Calculated properties

* Ag2InAlO4 (P-3m1), Ho on Ag's site: r2SCAN with HSE06 band edges (remark: further charges may be stable; 4f levels left out) transition level above valence band (+2/+1) 1.98 eV, transition level below conduction band (+2/+1) 0.06 eV
* orthorhombic SrVO2(SeO3)F (Pbca, orthorhombic), vanadium-site Ni: DFT-HSE06 transition level above valence band (+2/+1) 0.42 eV, transition level below conduction band (+2/+1) 4.07 eV, transition level above valence band (+1/0) 1.52 eV, transition level below conduction band (+1/0) 2.96 eV, transition level above valence band (0/-2) 3.12 eV, transition level below conduction band (0/-2) 1.37 eV
* orthorhombic Cd4Te3Se (Pmm2, orthorhombic), Se-on-Cd antisite, site 1a at 0 0 0: DD-RSH-CAM (remark: further charges may be stable) transition level above valence band (+2/+1) 0.19 eV, transition level below conduction band (+2/+1) 1.60 eV, transition level above valence band (+1/0) 0.48 eV, transition level below conduction band (+1/0) 1.30 eV, transition level above valence band (0/-2) 1.54 eV, transition level below conduction band (0/-2) 0.24 eV
* orthorhombic Rb2Mg5As4 (Cmcm, orthorhombic), Rb-site vacancy: DFT-HSE06 (remark: further charges may be stable) transition level above valence band (0/-1) 0.06 eV, transition level below conduction band (0/-1) 2.04 eV
* BaS2 (C2/c), Ba vacancy: DFT-HSE06 (remark: further charges may be stable) transition level above valence band (+1/0) 0.41 eV, transition level below conduction band (+1/0) 2.29 eV, transition level above valence band (0/-1) 0.83 eV, transition level below conduction band (0/-1) 1.88 eV, transition level above valence band (-1/-2) 0.94 eV, transition level below conduction band (-1/-2) 1.76 eV
* monoclinic BeSiAsP (Cc, monoclinic), Be-site Li: DFT-HSE06 transition level above valence band (0/-1) 0.05 eV, transition level below conduction band (0/-1) 1.66 eV
* rhombohedral CaSc2TiO6 (R3, rhombohedral), Ca-site vacancy: r2SCAN with HSE06 band edges transition level above valence band (-1/-2) 1.31 eV, transition level below conduction band (-1/-2) 3.90 eV
* orthorhombic SrYAuSe3 (Pnma, orthorhombic), Se-site vacancy, site 4c at 0.24 0.25 0.34: DFT-HSE06 (remark: further charges may be stable) transition level above valence band (0/-2) 1.88 eV, transition level below conduction band (0/-2) 0.15 eV
* ilmenite-type ZnTiO3 (R-3, rhombohedral), Zn-site Fe: r2SCAN with HSE06 band edges (remark: further charges may be stable) transition level above valence band (+3/+1) 0.97 eV, transition level below conduction band (+3/+1) 3.80 eV, transition level above valence band (+1/0) 3.05 eV, transition level below conduction band (+1/0) 1.72 eV, transition level above valence band (0/-1) 4.12 eV
* orthorhombic CaGa2S4 (Fddd, orthorhombic), Ca-site Gd, site 8a at 0.12 0.12 0.12: r2SCAN with HSE06 band edges (remark: 4f levels left out) transition level above valence band (+1/0) 3.32 eV, transition level above valence band (0/-1) 3.50 eV, transition level above valence band (-1/-3) 3.81 eV, transition level below conduction band (-1/-3) 0.14 eV
* orthorhombic Ba3Sb2O (Pbam, orthorhombic), O-site N: r2SCAN+rVV10 with HSE06 band edges (remark: further charges may be stable) transition level above valence band (0/-1) 0.43 eV, transition level below conduction band (0/-1) 0.53 eV
* monoclinic Hf2RhIrAs2 (Pm, monoclinic), As-site N, site 1b at 0.12 0.5 0.88: DD-RSH-CAM transition level above valence band (0/-1) 0.04 eV, transition level below conduction band (0/-1) 0.44 eV
* PbZrO3 (Pbam), interstitial H: DFT-HSE06 (remark: further charges may be stable) transition level above valence band (+1/-1) 3.10 eV, transition level below conduction band (+1/-1) 0.78 eV
* tetragonal Ba2CaWO6 (I4/m, tetragonal), W-site vanadium: r2SCAN with HSE06 band edges (remark: further charges may be stable) transition level above valence band (+1/-1) 1.42 eV, transition level below conduction band (+1/-1) 2.91 eV, transition level above valence band (-1/-2) 3.74 eV, transition level below conduction band (-1/-2) 0.59 eV
* hexagonal Tb3CuSnS7 (P63, hexagonal), Sn-site Al: r2SCAN with HSE06 band edges (remark: further charges may be stable; 4f levels left out) transition level above valence band (0/-1) 0.43 eV, transition level below conduction band (0/-1) 2.13 eV
* trigonal CaAs2O6 (P-31m, trigonal), O-site vacancy: DFT-HSE06 transition level above valence band (+2/0) 3.09 eV, transition level below conduction band (+2/0) 2.62 eV, transition level above valence band (0/-1) 4.61 eV, transition level below conduction band (0/-1) 1.10 eV, transition level above valence band (-1/-2) 4.95 eV, transition level below conduction band (-1/-2) 0.76 eV